| compound | space group | system | functional | result |
|---|---|---|---|---|
| W0.5Cr0.5 | Im-3m | random alloy | r²SCAN | mean nearest neighbour distances (W–W) 2.67 Å; mean nearest neighbour distances (W–Cr) 2.64 Å; mean nearest neighbour distances (Cr–Cr) 2.63 Å |
| BaZr$_{0.75}$Nb$_{0.25}$O$_3$ | Pm-3m | statistically disordered mixed crystal | r²SCAN | mean nearest neighbour distances (Zr–O) 2.10 Å; mean nearest neighbour distances (Nb–O) 2.05 Å |